| Formula | Symmetry | Case | Functional | Remark | Result |
|---|---|---|---|---|---|
| AuSn2Sb3 | Cm | Imm2 order | OFR2 | doubtful: it includes the strain energy of another functional's geometry | total energy with respect to the Cc-ordered phase 2.554 meV/atom |
| RbMoBr3Cl3 | Cm | - | r²SCAN+U+rVV10 | - | effective density of states in the valence band at 300 K 3.5e+20 cm⁻³; separation of the two highest valence bands in the VBM spin channel 0.03 eV; energy separation between the spin-up and spin-down valence-band maxima 0.05 eV |
| InCuRhZr | F-43m | - | PBEsol | - | mean density of states in a window of roughly ±0.2 eV centred on EF 0.726 states/eV per atom; average electron speed at the Fermi level 3.529 10⁵ m/s |
| AuIrHfSc | P4mm | - | r2SCAN | - | zz component of the Sc electric-field-gradient tensor in its principal axis system -0.10 ×10²¹ V/m²; Sc-site field-gradient asymmetry parameter 0.00; Sc quadrupolar coupling constant CQ (absolute value) 0.527 MHz; highest nuclear quadrupole resonance frequency of scandium 0.113 MHz; Hf-site field-gradient asymmetry parameter 0.00 |
| W2NiO6 | P42/mnm | - | r²SCAN+U | - | computed min. direct gap 1.63 eV |
| Ba4Ce3O10 | I4/mmm | - | r²SCAN shifted to the HSE06 gap | - | n∞ 2.00; ion-clamped dielectric constant 4.00; real part of the complex refractive index at 589 nm 2.05; long-wavelength Δn 0.035; birefringence value (Δn) at λ = 589 nm 0.038; Abbe value 29 |
| ScSbSe3 | R3m | temperature: 600, bands: hse06, carriers: electrons, doping: 19 | strained cells' levels (r²SCAN, without spin-orbit coupling) | - | deformation potential constant E1 for electrons 2.2 eV |
| PdMoNbTa | F-43m | - | PBEsol | without LO-TO splitting | maximum zone-center phonon frequency (no LO-TO splitting) 212 1/cm |
| FeB-type LaSi | Pnma | - | r2SCAN | - | 1D u_rms(La) at 0 K 0.036 Å; 1D u_rms(Si) at 0 K 0.053 Å |
| Sn2In2S5 | C2/m | - | r²SCAN+rVV10 | - | hole effective mass along a direction 14° from [10−1] 0.14 m_0; effective mass of holes at 34° to the ab-plane normal 0.34 m_0; effective mass of holes in the b direction 1.0 m_0 |
| FeAlSc6O2 | Fm-3m | - | PBEsol | - | net magnetization 0.22 μ_B/atom |
| NpOSe | P4/nmm | sulfur atom occupying a selenium lattice site (S_Se), 1 in 8 | PBEsol | doubtful | mean density of states in a window of roughly ±0.4 eV centred on EF 1.684 states/eV per atom; electron spin polarization in an energy window around EF 98.56 % |